Simulation summary

crystal; symmetry; theory; remark; result
ordered LaIn₀.₅Ga₀.₅O₃; C2/m; hybrid DFT (HSE06); -; volume of the unit cell (20 atoms) 258.2 Å³
CaBi₂S₄; C2/m; SevenNet-0 (machine-learned potential); -; "volume of the unit cell (Z = 2) 402.1 Å³; volume per atom 28.72 Å³"
CrB-type niobium monoboride; -; AM05; -; "volume of the unit cell 89.44 Å³; number of formula units Z 4"
Hf3TiO8; P2/m; MACE-MPA-0 (machine-learned potential); -; "volume of the unit cell 146.5 Å³; number of formula units Z 1"
barium aluminate; Ama2; r²SCAN+D4; -; "volume of the unit cell 412.1 Å³; number of formula units Z 4; volume per atom 14.72 Å³"
In₂Al₄N₃As₃; Cm; MACE-MPA-0 (machine-learned potential); doubtful: it relaxed to a cell whose proportions differ from the given one's by over 8%; "volume of the unit cell 423.3 Å³; number of atoms in the cell 24"
WHf₄C₅; R3̄m; DFT (PBE); -; "volume of the unit cell (hexagonal axes) 355.7 Å³; number of atoms in the cell 30"
ferroelectric LiNbO3; R3c; SevenNet-l3i5 (machine-learned potential); -; volume of the unit cell (hexagonal axes, 30 atoms) 333.6 Å³
Bi₂SeS₂; C2/m; r²SCAN+D4; -; "volume of the unit cell 562.6 Å³; number of formula units Z 4; volume per atom 28.13 Å³"
SrCo2Sn2; I4/mmm; SevenNet-0 (machine-learned potential); doubtful: it relaxed to a cell whose proportions differ from the given one's by over 8%; "volume of the unit cell 213.8 Å³; number of atoms in the cell 10; volume per atom 21.38 Å³"
Mg₂O(SO₄); C2/m; DFT (r2SCAN); -; "volume of the unit cell 403.5 Å³; number of atoms in the cell 32; volume per atom 12.61 Å³"
Tl3U3SnS8; R-3m; r²SCAN+rVV10; -; "volume of the unit cell (hexagonal axes) 1262 Å³; number of atoms in the cell 45"
kesterite-type CZTS; -; DFT (LDA); -; "volume of the unit cell 301.0 Å³; number of atoms in the cell 16"
Y₂SeTe₂; P6̄m2; DFT (PBE); -; "volume of the unit cell (Z = 1) 180.5 Å³; volume per atom 36.09 Å³"
ordered Al₂In₀.₅Ga₀.₅N; P6̄m2; DFT (PBEsol); -; volume of the unit cell (8 atoms) 107.9 Å³
ordered Cd₁.₅Zn₁.₅OTe₂; Cm; DFT (PBEsol); -; volume of the unit cell (24 atoms) 598.9 Å³
La₂Au₄Al₃Si; P4̄m2; DFT (r2SCAN); -; "volume of the unit cell 204.7 Å³; number of formula units Z 1"
LiPt2In; I4/mmm; DFT (r2SCAN); -; "volume of the unit cell 123.8 Å³; number of formula units Z 2"
H₂YGaO₄; Pm; DFT (PBE); -; volume of the unit cell (Z = 1) 79.79 Å³
Ti₅PbSi₂; I4/mcm; SevenNet-0 (machine-learned potential); -; volume of the unit cell (Z = 4) 548.8 Å³
ZrTaSeTe3; P3m1; rVV10; -; "volume of the unit cell 170.0 Å³; number of formula units Z 1"
TaMoN₂; P6̄; PET-OMat-S (machine-learned potential); -; "volume of the unit cell (12 atoms) 134.0 Å³; volume per atom 11.17 Å³"
Ba₃Ca₃Sr₂Ta₄O₁₈; P6̄; DFT (r2SCAN); -; "volume of the unit cell 470.8 Å³; number of formula units Z 1"
MgZr2In; P4/mmm; DFT (r2SCAN); -; volume of the unit cell (4 atoms) 87.29 Å³
Ti₃FeCu; Fmmm; PET-OMat-S (machine-learned potential); -; "volume of the unit cell 610.9 Å³; number of atoms in the cell 40"
Hf₂Ge; I4/mcm; DFT (PBE); -; volume of the unit cell (Z = 4) 234.3 Å³
zinc-blende gallium arsenide; F4̄3m; DFT (PBEsol); -; "volume of the unit cell (Z = 4) 181.4 Å³; volume per atom 22.67 Å³"
high quartz (silica); -; non-SCC DFTB (tight binding); -; volume of the unit cell (9 atoms) 117.2 Å³
Zn₄GeO₆; I4̄2d; hybrid DFT (HSE06); -; "volume of the unit cell 557.0 Å³; number of formula units Z 4"
Y₃CF₅; P6̄2m; DFT (r2SCAN); -; "volume of the unit cell 129.8 Å³; number of atoms in the cell 9"
Ti₂Mn₁₂P₇; P6̄; DFT (r2SCAN); -; "volume of the unit cell (Z = 1) 262.7 Å³; volume per atom 12.51 Å³"
Zr₂N₂Se; P6₃/mmc; DFT (LDA); -; "volume of the unit cell 146.4 Å³; number of atoms in the cell 10; volume per atom 14.64 Å³"